DFT results

According to r2SCAN, orthorhombic ScSi (Pnma) has a formation energy E_f of the most favorable swap defect between two different elements of 4.69 eV.
According to r2SCAN, half-Heusler YPdSb (F-43m) (elements: metals) (remark: another defect is cheaper) has a formation energy E_f of the most favorable swap defect between two different elements of 6.74 eV.